Simulation summary

InCuGe$_2$O$_6$ (space group R3, no. 146), on the lattice of CuInSi2O6 / DFT-LDA / electronic density of states near the Fermi level (within about 0.2 eV) 0.377 states/eV per atom
Al$_2$CuPt$_2$ (space group P3m1, no. 156) / r²SCAN / electronic density of states near the Fermi level (within about 0.2 eV) 0.442 states/eV per atom / directionally averaged bare plasma frequency 6.284 eV / in-plane Drude plasma frequency 6.992 eV / Drude plasma energy ħω_p along the c axis 4.549 eV / product of resistivity and electron mean free path, averaged over directions 9.842 10⁻¹⁶ Ω m² / in-plane ρλ product 8.298 10⁻¹⁶ Ω m²
NiCoLa$_2$S$_6$ (space group R-3, no. 148) / r²SCAN / electronic density of states near the Fermi level (within about 0.2 eV) 0.497 states/eV per atom
ZnPd$_3$Fe$_2$ (space group P4/mmm, no. 123) / WC / electronic density of states near the Fermi level (within about 0.2 eV) 0.569 states/eV per atom / spin polarization around the Fermi energy -52.62 % / maximum spin magnetic moment on a single atom 3.029 Bohr magnetons
MnNi (space group R-3m, no. 166) / GGA-PBEsol / electronic density of states near the Fermi level (within about 0.2 eV) 1.614 states/eV per atom / mean magnitude of the group velocity on the Fermi surface 2.280 10⁵ m/s / spin polarization around the Fermi energy -11.29 % / maximum spin magnetic moment on a single atom 0.212 Bohr magnetons
Ru$_2$Al$_3$ (space group P-3m1, no. 164), on the lattice of Al3Ni2 / TM / electronic density of states near the Fermi level (within about 0.2 eV) 0.261 states/eV per atom
Zn$_2$WZr$_5$ (space group I4/mmm, no. 139), on the lattice of Ti5WZn2 / GGA-PBEsol / electronic density of states near the Fermi level (within about 0.2 eV) 0.765 states/eV per atom / G$_H$ 60.23 GPa / VRH-averaged elastic modulus E 166.4 GPa / C$_{11}$ 376.2 GPa / C$_{12}$ 183.4 GPa / C$_{13}$ 200.6 GPa
Ti$_6$C$_2$N (space group P4$_2$/mnm, no. 136), (100) face, 9.9 Å film / HSE12s / electronic density of states near the Fermi level (within about 0.2 eV) 0.450 states/eV per atom
Ga$_2$PtSr (space group R-3m, no. 166) / r2SCAN+SOC / electronic density of states near the Fermi level (within about 0.2 eV) 0.733 states/eV per atom / mean magnitude of the group velocity on the Fermi surface 4.285 10⁵ m/s
GaMn$_2$Y$_2$ (space group Cmmm, no. 65) / r²SCAN / electronic density of states near the Fermi level (within about 0.2 eV) 0.821 states/eV per atom
V2Pd3 (space group I4/mmm) / rSCAN / electronic density of states near the Fermi level (within about 0.2 eV) 0.986 states/eV per atom
AlTa (space group Pm-3m, no. 221) / DFT-LDA / electronic density of states near the Fermi level (within about 0.2 eV) 0.910 states/eV per atom